{"formula": "Sr11In3Al4", "sg": "Fm-3m", "xc": "DFT-r2SCAN", "E_above_hull [meV atom⁻¹]": 4, "cohesive energy [eV/atom]": 2.63, "DOS(E_F) [per eV per atom]": 0.33, "band-structure Sommerfeld coefficient γ_band [mJ/(mol K²)]": 13.9, "density [g/cm³]": 3.48}
{"formula": "Sc2Au3Al5", "sg": "Cmc21", "case": "element: Al", "xc": "r2SCAN, harmonic", "band-edge frequency ratio f_upper/f_lower of the first phononic bandgap calculated with r2SCAN (1 if no gap exists)": 1.15, "E_ZPE (r2SCAN) [meV atom⁻¹]": 36.4, "vib. entropy (298 K, r2SCAN) [J/(mol K)]": 310, "mean vibration frequency of aluminum atoms with the r²SCAN meta-GGA [1/cm]": 260, "Al-sublattice mean force constant at the r2SCAN level [N/m]": 114, "one-dimensional root-mean-square displacement of aluminum at 0 K from r2SCAN [Å]": 0.0525}
{"formula": "Sc3O2N", "sg": "Immm", "xc": "DFT-r2SCAN", "E_above_hull [meV atom⁻¹]": 17, "cohesive energy [eV/atom]": 6.66, "DOS(E_F) [per eV per atom]": 0.30, "band-structure Sommerfeld coefficient γ_band [mJ/(mol K²)]": 4.20, "density [g/cm³]": 4.51}
{"formula": "Sc4Ru2PdIn", "sg": "R-3m", "xc": "DFT-r2SCAN", "E_above_hull [meV atom⁻¹]": 97, "cohesive energy [eV/atom]": 5.05, "DOS(E_F) [per eV per atom]": 0.36, "band-structure Sommerfeld coefficient γ_band [mJ/(mol K²)]": 6.80, "density [g/cm³]": 6.97}
{"formula": "ZrTi2C3", "sg": "P-3m1", "xc": "PBEsol+DMFT at 600 K with a fixed double counting", "relative DMFT spectral weight of the magnetic ions at the poorer gap edge (taken as 0 for no gap or a gap set by a wide band) [%]": 0.00, "electronic heat capacity coefficient by DMFT [mJ/(mol K²)]": 2.226}
{"formula": "SrPtCu4", "sg": "P-6m2", "xc": "DFT-r2SCAN", "E_above_hull [meV atom⁻¹]": 39, "cohesive energy [eV/atom]": 4.10, "DOS(E_F) [per eV per atom]": 0.25, "band-structure Sommerfeld coefficient γ_band [mJ/(mol K²)]": 3.48, "density [g/cm³]": 9.15, "DFT+SOC formation energy [eV/atom]": -0.249}
{"formula": "Sc3SbN2", "sg": "P63/mmc", "xc": "DFT-r2SCAN", "E_above_hull [meV atom⁻¹]": 156, "cohesive energy [eV/atom]": 5.70, "DOS(E_F) [per eV per atom]": 0.40, "band-structure Sommerfeld coefficient γ_band [mJ/(mol K²)]": 5.64, "density [g/cm³]": 5.28, "DFT+SOC formation energy [eV/atom]": -1.670}
{"formula": "CuGa2 co-doped with Pt (1 of 7 Cu sites) and Pb (3 of 14 Ga sites)", "xc": "DFT-r2SCAN", "remark": "it fails the test of stability", "volume change on formation from the elements [%]": -4.97, "heat of formation (ΔH_form) [eV/atom]": -0.0352, "ΔE vs. competing phases [eV/atom]": 0.11}